DFT results

Zn2Hg2SSe3 (P3m1), +0.8% biaxial strain in the (0001) plane
functional: LDA
strain-induced change in total energy: 0.908 meV atom⁻¹
average in-plane stress (tensile positive): 0.783 GPa

Ga$_3$In$_2$NAs$_4$ (R3m), biaxial ε$_∥$ = +1%, (0001) plane
functional: HSE06
strain-induced change in total energy: 2.315 meV atom⁻¹
average in-plane stress (tensile positive): 1.646 GPa